crystal & space group & case & method & result & experimental value \\
\hline
cubic LiPd$_{2}$Pb & Fm$\bar{3}$m & - & r²SCAN & density ρ 10.66 g/cm^3; cohesion energy 3.58 eV per atom; total density of states (TDOS) at E$_{F}$ 0.40 per eV per atom & - \\
orthorhombic Mg(OH)$_{2}$ & Cmc2$_{1}$ & - & rev-vdW-DF2 & density ρ 2.46 g/cm^3; decomposition energy ΔE$_{d}$ (compound minus competing phases) 33 meV/atom & Mg(OH)2 (brucite, P-3m1): density = 2.368 g/cm³ (at STP) \\
monoclinic Rh$_{2}$B$_{3}$ & C2/m & non-spin-polarized & r²SCAN & density ρ 8.12 g/cm^3; cohesion energy 6.08 eV per atom; total density of states (TDOS) at E$_{F}$ 0.348 per eV per atom & - \\
monoclinic Zr$_{5}$AsP & Cc & - & r²SCAN & density ρ 6.59 g/cm^3; decomposition energy ΔE$_{d}$ (compound minus competing phases) 96 meV/atom; cohesion energy 5.85 eV per atom; total density of states (TDOS) at E$_{F}$ 0.58 per eV per atom & - \\
rhombohedral GdTaC$_{2}$ & R$\bar{3}$m & - & r²SCAN & density ρ 11.24 g/cm^3; decomposition energy ΔE$_{d}$ (compound minus competing phases) -10 meV/atom; cohesion energy 7.34 eV per atom; total density of states (TDOS) at E$_{F}$ 0.17 per eV per atom & - \\
tetragonal CsH & I4$_{1}$/amd & non-spin-polarized & r2SCAN+rVV10 & density ρ 3.74 g/cm^3; cohesion energy 1.75 eV per atom & CsH (Fm-3m): cohesive energy = 82.7 kcal/mol, or 1.79 eV per atom (298 K); CsH (rock salt, Fm-3m): density = 3.42 g/cm³ (direct determination) \\
rhombohedral Li$_{4}$Ti$_{3}$O$_{7}$ & R3 & non-spin-polarized & r2SCAN+U & density ρ 3.84 g/cm^3; total density of states (TDOS) at E$_{F}$ 0.435 per eV per atom & - \\
orthorhombic CsZnAlSe$_{3}$ & C222$_{1}$ & - & r²SCAN & density ρ 4.12 g/cm^3; cohesion energy 3.36 eV per atom & - \\
monoclinic Li$_{3}$AlGeO$_{5}$ & Cm & - & r2SCAN+rVV10 & density ρ 4.15 g/cm^3; decomposition energy ΔE$_{d}$ (compound minus competing phases) 41 meV/atom; cohesion energy 5.17 eV per atom & - \\
monoclinic La$_{3}$(CN$_{2}$)$_{4}$I & P2$_{1}$/m & - & r2SCAN+rVV10 & density ρ 4.18 g/cm^3; decomposition energy ΔE$_{d}$ (compound minus competing phases) 17 meV/atom; cohesion energy 6.21 eV per atom & - \\
tetragonal LaDyMg$_{2}$ & P4/mmm & - & r²SCAN & density ρ 4.98 g/cm^3; total density of states (TDOS) at E$_{F}$ 1.09 per eV per atom & - \\
monoclinic ScCrF$_{5}$ & C2/c & - & r2SCAN+U & density ρ 3.08 g/cm^3; decomposition energy ΔE$_{d}$ (compound minus competing phases) 28 meV/atom & - \\
tetragonal AlAsS$_{4}$ & I$\bar{4}$ & - & rev-vdW-DF2 & density ρ 2.72 g/cm^3; decomposition energy ΔE$_{d}$ (compound minus competing phases) 105 meV/atom & - \\
trigonal Nb$_{5}$C$_{3}$Te$_{4}$ & P$\bar{3}$m1 & - & PBE & density ρ 7.27 g/cm^3; decomposition energy ΔE$_{d}$ (compound minus competing phases) 44 meV/atom; cohesion energy 6.17 eV per atom; total density of states (TDOS) at E$_{F}$ 0.29 per eV per atom & - \\
PbCO3 & Cc & - & r²SCAN & density ρ 6.24 g/cm^3; decomposition energy ΔE$_{d}$ (compound minus competing phases) 23 meV/atom; cohesion energy 5.26 eV per atom & PbCO3 (Pnma): cohesive energy = 2358.3 kJ/mol (298 K); PbCO3 (cerussite, Pnma): density = 6.5 g/cm³ (approximate value) \\
MgMn3Fe8O16 & P-4m2 & - & r2SCAN+U & density ρ 4.80 g/cm^3; decomposition energy ΔE$_{d}$ (compound minus competing phases) 11 meV/atom & - \\
cubic NbB$_{12}$ & Fm$\bar{3}$m & - & r²SCAN & density ρ 3.74 g/cm^3; cohesion energy 6.24 eV per atom; total density of states (TDOS) at E$_{F}$ 0.13 per eV per atom & - \\
monoclinic AgCoF$_{5}$ & C2/c & - & PBE+U & density ρ 4.18 g/cm^3 & - \\
orthorhombic LaNi$_{2}$RuB$_{2}$ & Cccm & - & r²SCAN & density ρ 8.58 g/cm^3; decomposition energy ΔE$_{d}$ (compound minus competing phases) 54 meV/atom; cohesion energy 5.77 eV per atom; total density of states (TDOS) at E$_{F}$ 0.23 per eV per atom & - \\
orthorhombic Li$_{2}$IrPt & Imm2 & - & r²SCAN & density ρ 12.43 g/cm^3; total density of states (TDOS) at E$_{F}$ 0.41 per eV per atom & - \\
Ac2CrMoO6 & P21/c & - & r2SCAN+U & density ρ 8.80 g/cm^3; decomposition energy ΔE$_{d}$ (compound minus competing phases) 10 meV/atom & - \\
orthorhombic PtS$_{2}$ & Pbca & - & r2SCAN+rVV10 & density ρ 7.19 g/cm^3; cohesion energy 4.46 eV per atom & PtS2 (P-3m1): density = 7.83 g/cm³, cohesive energy = 4.25 eV per atom (heats of formation) \\
cubic Li$_{3}$Al$_{3}$(BO$_{3}$)$_{4}$ & I$\bar{4}$3d & - & PBEsol & density ρ 2.03 g/cm^3 & - \\
monoclinic MnMo$_{2}$I$_{8}$ & C2/m & - & r2SCAN+U+rVV10 & density ρ 5.14 g/cm^3 & - \\